DFT results

HSE06+D3 predicts that ScSbTe3 in R3m (temperature: 300) (remark: k-mesh untested) has a lattice thermal conductivity in its best direction at 300 K by the Boltzmann equation in HSE06 of 4.28 W/(m K), a mean lattice thermal conductivity with one isotope of each element at 300 K by the Boltzmann equation in HSE06 of 3.65 W/(m K), a lattice thermal conductivity along a at 300 K by the Boltzmann equation in HSE06 of 4.28 W/(m K), a lattice thermal conductivity along b at 300 K by the Boltzmann equation in HSE06 of 4.28 W/(m K) and a lattice thermal conductivity along c at 300 K by the Boltzmann equation in HSE06 of 2.18 W/(m K).
hybrid DFT (HSE06) gives Ho2O2S in P-3m1 (temperature: 300) a lattice thermal conductivity in its best direction at 300 K by the Boltzmann equation in HSE06 of 16.52 W/(m K), a mean lattice thermal conductivity with one isotope of each element at 300 K by the Boltzmann equation in HSE06 of 14.69 W/(m K), a share of the heat-carrying phonons' scattering that is by four-phonon collisions at 300 K by the Boltzmann equation in HSE06 of 4.4 %, a free path beyond which half of the heat is carried at 300 K by the Boltzmann equation in HSE06 of 54.3 nm, a lattice thermal conductivity along a at 300 K by the Boltzmann equation in HSE06 of 16.52 W/(m K) and a lattice thermal conductivity along b at 300 K by the Boltzmann equation in HSE06 of 16.52 W/(m K).
hybrid DFT (HSE06) gives HgCdTe2 in I-42d (temperature: 300) a lattice thermal conductivity in its best direction at 300 K by the Boltzmann equation in HSE06 of 1.36 W/(m K), a mean lattice thermal conductivity with one isotope of each element at 300 K by the Boltzmann equation in HSE06 of 1.31 W/(m K), a share of the heat-carrying phonons' scattering that is by four-phonon collisions at 300 K by the Boltzmann equation in HSE06 of 29.6 %, a free path beyond which half of the heat is carried at 300 K by the Boltzmann equation in HSE06 of 85.7 nm, a lattice thermal conductivity along a at 300 K by the Boltzmann equation in HSE06 of 1.29 W/(m K) and a lattice thermal conductivity along b at 300 K by the Boltzmann equation in HSE06 of 1.29 W/(m K).